Simulation summary

At the WC level, Bi on the Ge site (BiGe) in chalcopyrite CdGeAs2 (#122) (1 in 10) (remark: doubtful: it includes the strain energy of another functional's geometry) shows a substitution energy of 1.14 eV.
At the PBEsol level, NaCd4O4 (#87) shows a density of 6.86 g/cm^3, a decomposition energy ΔEd (compound minus competing phases) of 69 meV per atom and a DOS at the Fermi level of 0.15 per eV per atom.
According to r²SCAN+rVV10, Fe3Al (111) on top of PtTe2 (0001) has a minimum interfacial distance of 2.59 Å.
At the r²SCAN+rVV10 level, SrAg2SiSe4 (#23) shows an average volume per atom of 24.6 A^3/atom.